First-principles data

When Cr2FeIr3 (Cmmm) is calculated with r²SCAN, the maximum spin moment within an atomic sphere is 3.00 μ_B.
When Fe7Al8 (C2221) is calculated with PBEsol+DMFT at 600 K with a fixed double counting, paramagnetic, the gap in the paramagnetic DMFT spectral function is 0.0 eV, the largest instantaneous local magnetic moment along one axis from DMFT is 2.29 μ_B and the maximum persistent local moment μ_loc (one Cartesian component, paramagnetic DMFT) is 1.76 μ_B.
When α-Bi2O3 (P2_1/c) is calculated with r2SCAN+rVV10, the lattice thermal conductivity κ_a at room temperature from r2SCAN BTE calculations is 2.38 W/(m K), the component of the lattice thermal conductivity tensor along b at room temperature (DFT-r2SCAN, BTE) is 1.70 W/(m K), the κ_ph ∥ c (300 K, BTE, r2SCAN) is 2.17 W/(m K), the MFP below which phonons contribute 50% of κ_lat at room temperature (r²SCAN, BTE) is 17.6 nm, the isotopically pure average lattice thermal conductivity at room temperature (r2SCAN, BTE) is 2.13 W/(m K) and the 4ph scattering rate Γ_4ph normalised by the total rate for heat-carrying modes at room temperature (BTE with r2SCAN force constants) is 9.3 %.
We ran r2SCAN shifted to the HSE06 gap on Cs2CdPdF6 (I4/mmm) and found that its n(E ⊥ c) at 589 nm is 1.67 and its refractive index at 589 nm for light polarized along c is 1.61.
When LuIr4Au (F-43m) is calculated with r²SCAN, the lowest zone-centre optic mode frequency (negative when imaginary) is -53.25 1/cm.
When MgRuO4 (P2/c) (for T = 600 K) is calculated with r²SCAN, the median group velocity v_g of the heat carriers in the direction of maximum thermal conductivity is 2.7 km/s and the κ-weighted median phonon lifetime for transport along the most conductive direction is 2.3 ps.
We ran r2SCAN+rVV10 on mercuric fluoride (110) on a gallium arsenide (110) substrate and found that its interface separation energy is 2.01 J/m2 and its shortest distance across the interface is 1.84 angstrom.
We ran r²SCAN on Pd(BF4)F (P4/n) and found that its mean-field ordering temperature is 595 K, its Weiss constant θ is -594 K, its magnon band width is 154 meV, its maximum spin-wave velocity is 96 km/s and its lowest spin-wave speed c_min is 14 km/s.
We ran r2SCAN with HSE06 band edges on the zirconium disilicide/gallium phosphide (001) interface (remark: this method failed a lab check: a barrier's change between two contacts on one III–V crystal; this method failed a lab check: a barrier's change between two nitrides or other such compounds on Si or Ge) and found that its n-type Schottky barrier height is 1.13 eV and its p-type Schottky barrier height is 1.10 eV.
We ran r²SCAN on RhIr5 (Cmmm) and found that its mean imaginary part of the interband dielectric function from 800 to 2500 nm is 56.
We ran r²SCAN on the (100) surface of SrIn4 (C2/m) (ending in SrIn over In) and found that its work function φ is 3.25 eV.
We ran HSE06 on LaGdO3 (Pnma) and found that its theoretical direct gap E_g^dir is 6.13 eV.
When V3MnFe2C (Fd-3m) (double counting: fixed, bands: pbesol, kelvin: 600) is calculated with PBEsol+DMFT at 600 K with a fixed double counting, paramagnetic, the gap in the paramagnetic DMFT spectral function is 0.0 eV, the mass renormalisation factor within DMFT is 1.37, the electronic specific heat coefficient γ per formula unit from dynamical mean-field theory is 17.2 mJ/(mol K²), the maximum persistent local moment μ_loc (one Cartesian component, paramagnetic DMFT) is 0.41 μ_B and the largest instantaneous local magnetic moment along one axis from DMFT is 2.01 μ_B.
We ran r²SCAN on Pt5AlP (P4/mmm) and found that its resistivity × MFP, worst axis is 47.0 ×10⁻¹⁶ Ω m².
When C18H18ClFeN (P-1) is calculated with HSE06, the theoretical E_gap is 4.03 eV.
We ran r2SCAN+rVV10 on NiAu2(NH3)2(CN)4 (C2/c) and found that its elastic stiffness constant C44 is 3.9 GPa, its elastic stiffness constant C55 is 32.0 GPa, its elastic stiffness constant C66 is 17.8 GPa, its elastic stiffness constant C15 is 30.7 GPa, its elastic stiffness constant C25 is 4.0 GPa and its elastic stiffness constant C35 is 37.3 GPa.